Simulation summary

Q: What does r²SCAN+rVV10 give for Cs1 Mn1 Se3 Sm1 (Cmcm) (remark: 4f levels left out; 4f moments left out)?
A: The gap slope with pressure is -43.2 meV/GPa, the theoretical gap slope with log volume is 1.10 eV, the theoretical least direct gap slope with log volume is 1.12 eV, the log moment slope with log volume is 0.05 and the hydrostatic bulk modulus is 25.5 GPa.

Task: estimate the r2SCAN result for CsCl-type NaH.
Answer: gap slope with pressure 4.2 meV/GPa, theoretical gap slope with log volume -0.11 eV, theoretical least direct gap slope with log volume -3.03 eV and hydrostatic bulk modulus 25.3 GPa
When NaH (NaCl, Fm-3m) is measured, the bulk modulus is 19 GPa.

Task: estimate the r²SCAN+rVV10 result for Be1 Br4 Tl2 (P2_1/m).
Answer: gap slope with pressure -114 meV/GPa, theoretical gap slope with log volume 2.09 eV, theoretical least direct gap slope with log volume 1.96 eV and hydrostatic bulk modulus 18.2 GPa

Q: What does r2SCAN give for S1 V1 (Cmcm)?
A: The gap slope with pressure is -24.6 meV/GPa, the theoretical gap slope with log volume is 2.36 eV, the theoretical least direct gap slope with log volume is 2.12 eV, the log moment slope with log volume is 0.50 and the hydrostatic bulk modulus is 95.7 GPa.

Task: estimate the r²SCAN+rVV10 result for C8H4N2 (Pmn2_1).
Answer: gap slope with pressure -277 meV/GPa, theoretical gap slope with log volume 3.43 eV, theoretical least direct gap slope with log volume 1.35 eV and hydrostatic bulk modulus 12.4 GPa

Q: What does r2SCAN give for Y2AgF7 (R-3m)?
A: The gap slope with pressure is -9.0 meV/GPa, the theoretical gap slope with log volume is 0.70 eV, the theoretical least direct gap slope with log volume is 0.69 eV and the hydrostatic bulk modulus is 77.8 GPa.

Q: What does r2SCAN give for AgGeBO4 (I-4)?
A: The gap slope with pressure is -2.8 meV/GPa, the theoretical gap slope with log volume is 0.36 eV, the theoretical least direct gap slope with log volume is -0.80 eV and the hydrostatic bulk modulus is 126 GPa.

Q: What does r²SCAN+rVV10 give for Cl6 Cs5 Cu3 I2 (Cmcm)?
A: The gap slope with pressure is 145 meV/GPa, the theoretical gap slope with log volume is -2.89 eV, the theoretical least direct gap slope with log volume is -2.89 eV and the hydrostatic bulk modulus is 19.9 GPa.

Q: What does r²SCAN+rVV10 give for C16H10N2OS (P-1)?
A: The gap slope with pressure is -65.0 meV/GPa, the theoretical gap slope with log volume is 0.78 eV, the theoretical least direct gap slope with log volume is 0.91 eV and the hydrostatic bulk modulus is 12.0 GPa.

Task: estimate the r²SCAN+rVV10 result for RbNb4Br11 (Pmma).
Answer: gap slope with pressure -11.2 meV/GPa, theoretical gap slope with log volume 0.30 eV, theoretical least direct gap slope with log volume 0.09 eV and hydrostatic bulk modulus 26.9 GPa

Task: estimate the r²SCAN+U result for Al4 Mg1 Ni1 O8 (R3m).
Answer: gap slope with pressure 27.7 meV/GPa, theoretical gap slope with log volume -5.77 eV, theoretical least direct gap slope with log volume -5.72 eV, log moment slope with log volume 0.01 and hydrostatic bulk modulus 208 GPa

Task: estimate the r2SCAN result for CoInTiSe3 (P21/m).
Answer: gap slope with pressure -12.8 meV/GPa, theoretical gap slope with log volume 0.33 eV, theoretical least direct gap slope with log volume 0.83 eV, log moment slope with log volume 0.42 and hydrostatic bulk modulus 25.5 GPa

Task: estimate the r2SCAN result for Hf2 N2 O1 (P1).
Answer: gap slope with pressure -5.5 meV/GPa, theoretical gap slope with log volume 1.24 eV, theoretical least direct gap slope with log volume 0.71 eV and hydrostatic bulk modulus 226 GPa

Task: estimate the r²SCAN+rVV10 result for In2 Mg1 Se4 (R-3m).
Answer: gap slope with pressure 42.3 meV/GPa, theoretical gap slope with log volume -1.40 eV, theoretical least direct gap slope with log volume -1.36 eV and hydrostatic bulk modulus 33.1 GPa

Q: What does r²SCAN+rVV10 give for PbCd2Cl6 (P-31m)?
A: The gap slope with pressure is 14.0 meV/GPa, the theoretical gap slope with log volume is -0.55 eV, the theoretical least direct gap slope with log volume is -0.65 eV and the hydrostatic bulk modulus is 39.4 GPa.

Task: estimate the r2SCAN result for chalcopyrite AgAlSe2.
Answer: gap slope with pressure 52.9 meV/GPa, theoretical gap slope with log volume -3.12 eV, theoretical least direct gap slope with log volume -3.12 eV and hydrostatic bulk modulus 59.1 GPa